First-principles data

Compound & Symmetry & Method & Result \\
\hline
HoCuAs2 & P4/nmm & r²SCAN & volume of the conventional unit cell 147.1 Å³; number of atoms in the cell 8 \\
La$_2$AsBi & P4/mmm & BLYP & volume of the conventional unit cell 141.3 Å³; number of formula units Z 1 \\
Ni$_4$Be$_2$BiTe & P4/nmm & r²SCAN+rVV10 & volume of the conventional unit cell (16 atoms) 236.2 Å³ \\
zinc(II) sulfide & P3m1 & Stillinger-Weber (force field) & volume of the conventional unit cell 316.0 Å³; number of atoms in the cell 16 \\